Simulation summary

formula, space group, functional, Mn–neighbour distance averaged over the 4 closest atoms [Å]
orthorhombic Ca2Mn3AgGe4, "C222, no. 21", r2SCAN, 2.564